Calculated properties

Ca2YMn3O8 (space group P4/mmm)
functional: PBE+U
cell volume: 174.3 Å³
number of atoms in the cell: 14

Ti2AsPo2 (space group R-3m)
functional: r²SCAN+rVV10
cell volume (hexagonal axes): 365.7 Å³
number of formula units Z: 3

CaMgCo4S8 (space group F-43m)
functional: GGA-PBEsol
cell volume: 948.5 Å³
number of formula units Z: 4

TbCuS2 (space group P2_1/c)
functional: r²SCAN
cell volume: 298.4 Å³
number of formula units Z: 4